Computed values

compound  symmetry  system  functional  result
Al2GaRhSc3Si2  Amm2  -  r2SCAN  Im ε_inter at ħω = 0.5 eV 25; Im ε_inter at ħω = 0.75 eV 11; Im ε_inter at ħω = 1 eV 21; Im ε_inter at ħω = 1.25 eV 22; Im ε_inter at ħω = 1.5 eV 21; Im ε_inter at ħω = 2 eV 21
NaO4Pt3  Pm-3n  -  r2SCAN  Fermi-level density of states g(E_F) in the presence of SOC 0.13 per eV per atom; spin-orbit-corrected cohesive energy E_coh 4.40 eV atom⁻¹
AgS3SnY  Pnma  -  r2SCAN  E above hull 59 meV atom⁻¹; E_coh 4.33 eV atom⁻¹; density ρ 4.84 g/cc; formation energy with SOC -1.145 eV atom⁻¹
AsClSSn3  P21/m  -  r2SCAN+rVV10  heat of formation -0.45 eV atom⁻¹
La2PtTe  P63/mmc  -  r2SCAN+rVV10  position of the reflectivity dip 560 nm; reflectivity at the bottom of the spectral dip 23 %
LuSe5  Cmcm  (010) biaxial strain, ε_∥ = +3%, ε_⊥ = 0  r2SCAN+D3(BJ)  density of electronic states g(E) within roughly 0.4 eV on either side of the Fermi level 0.568 states/eV per atom; strain energy 15.69 meV atom⁻¹; average in-plane stress (σ_xx + σ_yy)/2 (tensile > 0) 2.797 GPa
B3HO11Zn6  R3c  -  r2SCAN  mean atomic volume 11.9 Å^3/atom
Co2Ga4IrNi  R-3m  (11-20) slab, slab thickness = 8.2 Å  r2SCAN  density of electronic states g(E) within roughly 0.2 eV on either side of the Fermi level 0.384 states/eV per atom; electron spin polarization in an energy window around E_F -9.11 %; maximum local spin moment 1.501 μB
ZnGa2GeP4  I-4  -  r2SCAN  ε_∞ (r2SCAN) 9.99
Ni5Pd3  P4/mmm  -  r2SCAN + SOC  magnetic polarization J (spin only) 0.54 T
IrO5V2  Pmn21  -  r2SCAN+U  density ρ 7.49 g/cc; E_hull (compound itself excluded from the hull) 59 meV atom⁻¹; N(E_F) 0.17 per eV per atom
GeLi2Se4Sr  I-42m  -  r2SCAN  mean atomic volume 24.3 Å^3/atom